When BiTeS (P1) is calculated with DFT-PBEsol, the unit cell volume (Z = 2) is 183.0 Å³.

We ran DFT-PBEsol on the Ta-Ni compound Ta5Ni (Cmmm) and found that its unit-cell volume is 197.7 Å³ and its number of atoms in the cell is 12.